Simulation summary

Task: estimate the rSCAN result for the neutral point defect V_Mg (site 2 of 2) in Mg₃Zn₂O₅ (space group No. 12) (calculated in a cell of 30 atoms) (remark: doubtful).
Answer: cell spin magnetic moment 2 μB

Q: What does revTPSS give for B substituting for Zn in CdZnTe2 (space group P3m1) (under +1.5% of biaxial strain in the (0001) plane, 1 in 9) (remark: doubtful)?
A: The cell spin magnetic moment is 0.498 μB and the largest single-site spin moment (m_max) is 0.087 μB.

Q: What does revPBE give for the point defect S_Cl in K₂PdCl₆ (dipotassium hexachloropalladate) (space group No. 225) (doped with 16.7% sulfur)?
A: The cell spin magnetic moment is 1 μB and the largest single-site spin moment (m_max) is 0.519 μB.

Q: What does r2SCAN+rVV10 give for the point defect In_Zn in BeZnSe₂ (space group No. 122) (1-in-8 replacement) (remark: doubtful)?
A: The cell spin magnetic moment is 0.111 μB and the largest single-site spin moment (m_max) is 0.031 μB.

Task: estimate the LDA result for the point defect In_Sn in SnGe₇ (space group No. 156) (1-in-4 replacement) (remark: doubtful).
Answer: cell spin magnetic moment 0.129 μB and largest single-site spin moment (m_max) 0.023 μB

Q: What does GGA-PBEsol give for the point defect N_O (site 3 of 3) in GeSi₃O₈ (space group No. 65) (1-in-32 replacement)?
A: The cell spin magnetic moment is 1 μB and the largest single-site spin moment (m_max) is 0.531 μB.

Q: What does GGA-PBE give for a neutral P vacancy (next to 4 Ga) in Ga3AlP4 (space group Amm2) (32-atom cell) (remark: doubtful: the moment doesn't fit the electron count, so bands are partly filled on this k-mesh)?
A: The cell spin magnetic moment is 0.658 μB and the largest single-site spin moment (m_max) is 0.050 μB.

Task: estimate the PBE+U result for the neutral point defect V_Zn in ilmenite-type zinc metagermanate (space group No. 148) (calculated in a cell of 40 atoms).
Answer: cell spin magnetic moment 1.996 μB and largest single-site spin moment (m_max) 0.159 μB

Task: estimate the GGA-PBEsol result for a neutral Si vacancy (site 3 of 3) in Ge3Si3N8 (space group Pm) (28-atom cell) (remark: doubtful: the moment doesn't fit the electron count, so bands are partly filled on this k-mesh).
Answer: cell spin magnetic moment 2.702 μB and largest single-site spin moment (m_max) 0.614 μB

Q: What does GGA-PBEsol give for a neutral Ag vacancy (site 2 of 2) in NaAgCl2 (space group P2/m) (24-atom cell)?
A: The cell spin magnetic moment is 0.999 μB and the largest single-site spin moment (m_max) is 0.219 μB.

Q: What does GGA-PBEsol give for Ni substituting for Rh in Rh2O3 (space group R-3c) (1 in 16)?
A: The cell spin magnetic moment is 1.066 μB and the largest single-site spin moment (m_max) is 0.979 μB.

Task: estimate the LDA result for the point defect Nb_Ti in geikielite (magnesium titanium trioxide) (space group No. 148) (doped with 25% niobium).
Answer: cell spin magnetic moment 1 μB and largest single-site spin moment (m_max) 0.335 μB

Task: estimate the GGA-PBE result for the neutral point defect V_Pt in BaPt₂S₃ (space group No. 92) (calculated in a cell of 24 atoms) (remark: doubtful: the moment doesn't fit the electron count, so bands are partly filled on this k-mesh).
Answer: cell spin magnetic moment 1.463 μB and largest single-site spin moment (m_max) 0.247 μB

Task: estimate the GGA-PBEsol result for the neutral point defect V_As (site 4 of 6) in In₂Al₅PAs₆ (space group No. 1) (calculated in a cell of 28 atoms) (remark: doubtful).
Answer: cell spin magnetic moment 0.283 μB and largest single-site spin moment (m_max) 0.022 μB

Task: estimate the r²SCAN result for the neutral point defect V_P (next to 4 Ga) in InGa₂P₃ (space group No. 156) (calculated in a cell of 24 atoms) (remark: doubtful: the moment doesn't fit the electron count, so bands are partly filled on this k-mesh).
Answer: cell spin magnetic moment 0.776 μB and largest single-site spin moment (m_max) 0.071 μB

Task: estimate the GGA-PBE result for the point defect Ti_Nb in Li₂TaNbO₆ (space group No. 146) (1-in-4 replacement).
Answer: cell spin magnetic moment 0.999 μB and largest single-site spin moment (m_max) 0.095 μB

Q: What does r²SCAN give for the neutral point defect Tiᵢ in TiSiO₄ (titanium orthosilicate) (space group No. 216) (calculated in a cell of 24 atoms)?
A: The cell spin magnetic moment is 2 μB and the largest single-site spin moment (m_max) is 1.698 μB.

Q: What does HSEsol give for the point defect Fe_Co in rhombohedral lanthanum cobaltate (1-in-8 replacement)?
A: The cell spin magnetic moment is 5 μB and the largest single-site spin moment (m_max) is 3.888 μB.

Q: What does GGA-PBEsol give for the neutral point defect Al_As in Al₂AsP (space group No. 115) (calculated in a cell of 32 atoms) (remark: doubtful: the moment doesn't fit the electron count, so bands are partly filled on this k-mesh)?
A: The cell spin magnetic moment is 1.689 μB and the largest single-site spin moment (m_max) is 0.139 μB.

Task: estimate the rVV10 result for the neutral point defect V_S (next to 3 Cr) in MoCrS₄ (space group No. 187) (calculated in a cell of 24 atoms) (remark: doubtful: the moment doesn't fit the electron count, so bands are partly filled on this k-mesh).
Answer: cell spin magnetic moment 3.885 μB and largest single-site spin moment (m_max) 1.418 μB

Q: What does GGA-PBE give for the neutral point defect V_As (site 4 of 4) in Ga₅PAs₄ (space group No. 8) (calculated in a cell of 30 atoms) (remark: doubtful)?
A: The cell spin magnetic moment is 0.107 μB and the largest single-site spin moment (m_max) is 0.015 μB.

Q: What does GGA-PBEsol give for the point defect Sn_Al in RuCuAl (space group No. 216) (1-in-8 replacement) (remark: doubtful: the moment doesn't fit the electron count, so bands are partly filled on this k-mesh)?
A: The cell spin magnetic moment is 0.800 μB and the largest single-site spin moment (m_max) is 0.096 μB.

Task: estimate the vdW-DF-cx result for the point defect Ta_Sn in TiSnO₄ (space group No. 119) (1-in-5 replacement) (remark: doubtful: the moment doesn't fit the electron count, so bands are partly filled on this k-mesh).
Answer: cell spin magnetic moment 0.778 μB and largest single-site spin moment (m_max) 0.156 μB

Q: What does GGA-PBEsol give for the neutral point defect V_Al in Sc₂InAlO₆ (space group No. 146) (calculated in a cell of 40 atoms)?
A: The cell spin magnetic moment is 3 μB and the largest single-site spin moment (m_max) is 0.320 μB.